Computed values

1. Hf3Pt2NiAl3 [P-62m]: PBEsol B0 169 GPa
2. Nb2Co2AlBi [I-42d]: r2SCAN B0 159 GPa